Ag2CrO4 (Fd-3m) by r2SCAN+U → magnetic moment 0.00 μB per formula unit
BaSnIr2O6 (C2/m) by r²SCAN → magnetic moment 0.00 μB/formula unit
YVFe10Co (Imm2) by r²SCAN → M_tot 24.21 μB per formula unit
K2BaZn3F12 (R-3m) by r²SCAN → net magnetic moment 2.00 μB/formula unit
Ba4AgMo5O20 (P-1) by r2SCAN+U (remark: the magnetic order is undecided) → total magnetic moment 1.00 μB/formula unit
Re3SbS3 (R-3) by r²SCAN → magnetic moment 0.00 μB/formula unit
Cu2InAlTe4 (I-4) by HSE06 → magnetic moment 0.00 μB per formula unit
ScSbO4 (P-421m) by r2SCAN+rVV10 → magnetic moment 0.00 μB per formula unit
PbMnWO6 (P312) by PBEsol (remark: another spin order may be lower) → total magnetic moment 3.00 μB/formula unit
TiAlGa2O6 (R3) by RPBE (remark: another spin order may be lower) → magnetic moment 1.0 μB/formula unit
La3Mo14O30 (P-1) by r²SCAN (remark: the magnetic order is undecided) → M_tot 1.00 μB per formula unit
Ti3Mn2Fe (P4/mmm) by PBEsol → net magnetic moment 1.12 μB per formula unit
CoNiCd2 (P4/mmm) by LDA (remark: doubtful; another spin order may be lower) → M_tot 1.01 μB per formula unit
VTaO4 (P21/c) by OFR2 (remark: other calculations of this phase find no net moment) → total spin moment per formula unit 2.00 μB
Y2Be2(BO3)3(OH)·H2O (P1) by r2SCAN+rVV10 → magnetic moment 0.00 μB per formula unit
Zr3C2H (P-3m1) by r²SCAN (remark: the magnetic order is undecided) → total magnetic moment 0.61 μB/formula unit